Simulation summary

Within PET-OMAD-S (machine-learned potential), orthorhombic HfSi in Cmcm is found to have a wavenumber of the lowest-lying optical phonon at the Brillouin zone centre (negative if imaginary) of 111.7 cm^-1, a mean linear expansion coefficient α at room temperature of 8.784 ppm/°C, an overall Grueneisen parameter (T = 300 K) of 1.692, a Cp(300 K) of 45.12 J/(mol K) and an entropy S at T = 298.15 K of 57.28 J/(mol K).
hexagonal InAlO3 in P6_3/mmc was studied in PET-OMAD-S (machine-learned potential), where its wavenumber of the lowest-lying optical phonon at the Brillouin zone centre (negative if imaginary) equals 91.80 cm^-1, its mean linear expansion coefficient α at room temperature equals 5.484 ppm/°C, its basal-plane linear expansion coefficient α⊥ at room temperature equals 6.407 ppm/°C, its linear thermal expansion coefficient parallel to the c axis at room temperature equals 3.638 ppm/°C, its overall Grueneisen parameter (T = 300 K) equals 1.136 and its Cp(300 K) equals 92.05 J/(mol K).